{"compound": "Cs3SbO4", "space_group": "Pnma", "system": "neutral O vacancy, O-rich conditions", "method": "r2SCAN+rVV10", "formation energy [eV]": 2.4}
{"compound": "GaCoRuZr", "space_group": "F-43m", "method": "PBEsol", "remark": "without LO-TO splitting", "highest zone-center phonon [cm-1]": 229}
{"compound": "In2AuLiTe4", "space_group": "I-42m", "method": "r2SCAN+rVV10", "field gradient's asymmetry (Te)": 0.43}
{"compound": "Au4Pd5Ni", "space_group": "P4/mmm", "method": "r2SCAN", "density [g/cm³]": 14.7}
{"compound": "BiAuCs2", "space_group": "Cmcm", "method": "TASK", "hole mass (harmonic mean over directions) [m_e]": 1.696}
{"compound": "MnMgCa3O6", "space_group": "R-3c", "system": "300 K", "method": "r2SCAN+U", "lattice thermal conductivity within one 100 nm grain (a) [W/(m K)]": 4.6, "lattice thermal conductivity within one 100 nm grain (b) [W/(m K)]": 4.6, "lattice thermal conductivity within one 100 nm grain (c) [W/(m K)]": 7.3}
{"compound": "ordered In0.5Ga1.5O3", "space_group": "P-1", "method": "an estimate of the branch point (r2SCAN)", "height of the branch point above the valence-band top [eV]": 3.05}
{"compound": "Sn2Zn2SSeTe2", "space_group": "R3m", "method": "PBEsol", "density [g/cm³]": 6.457, "mean distance to the nearest neighbour [Å]": 2.810, "lattice constant a [Å]": 4.053, "lattice constant c [Å]": 39.83, "mean distance from the Zn site to its 6 nearest neighbours [Å]": 2.764}
{"compound": "C2H12GaN2O11P3", "space_group": "Cc", "method": "r2SCAN+rVV10", "electrons per atom (filled shells, N 2p)": 3.9, "band centre from the valence band top (filled shells, N 2p) [eV]": -6.91, "electrons per atom (filled shells, H 1s)": 0.5, "band centre from the valence band top (filled shells, H 1s) [eV]": -6.19, "electrons per atom (filled shells, Ga 4s)": 0.5, "band centre from the valence band top (filled shells, Ga 4s) [eV]": -7.47}
{"compound": "MnCeSi", "space_group": "P4/nmm", "method": "r2SCAN", "formation energy [eV/atom]": -0.6}
{"compound": "InLa3O6", "space_group": "Cmc21", "system": "Mg at the In position", "method": "HSE06", "transition level above valence band (+1/0) [eV]": 0.74, "transition level below conduction band (+1/0) [eV]": 3.54, "transition level above valence band (0/-1) [eV]": 0.88, "transition level below conduction band (0/-1) [eV]": 3.39}
{"compound": "Rh5NbZr6", "space_group": "Immm", "method": "r2SCAN", "plasma frequency [eV]": 3.58, "rms Fermi velocity [×10⁵ m/s]": 3.40, "resistivity times mean free path [×10⁻¹⁶ Ω m²]": 14.3, "lowest plasma frequency [eV]": 3.14, "highest plasma frequency [eV]": 4.02, "resistivity times mean free path along best axis [×10⁻¹⁶ Ω m²]": 11.9}
{"compound": "barium chlorate (Ba(ClO3)2)", "space_group": "Fdd2", "method": "r2SCAN", "remark": "without LO-TO splitting", "highest zone-center phonon [cm-1]": 1031}
{"compound": "AuPdCaGe", "space_group": "P4/nmm", "method": "r2SCAN", "interband ε2 (3 eV)": 8.7, "interband ε2 (5 eV)": 5.6}
{"compound": "Al2GaIn2P5", "space_group": "I-4m2", "method": "GFN1-xTB (tight binding)", "elastic constant C44 [GPa]": 39.16, "Poisson's ratio (Hill average)": 0.308, "Vickers hardness (empirical estimate) [GPa]": 4.719, "longitudinal speed of sound in a polycrystal [km/s]": 5.593, "transverse speed of sound in a polycrystal [km/s]": 2.945, "elastic Debye temperature [K]": 342.7}
{"compound": "Rh5AgS8", "space_group": "F-43m", "method": "r2SCAN", "calculated band gap [eV]": 0.0}